| crystal | space group | method | calculated band gap [eV] |
|---|---|---|---|
| BiMg2O2(AsO4) | Cmcm, orthorhombic | GW (G0W0@r2SCAN) | 5.81 |